Compound & Space group & Case & Theory & ⟨δ⟩ relative to α-Fe [mm/s] \\
\hline
Yb$_{2}$Fe$_{17}$ intermetallic & P6$_{3}$/mmc & 57Fe nuclear gamma resonance (NGR) spectrum & DFT-r2SCAN & -0.06 \\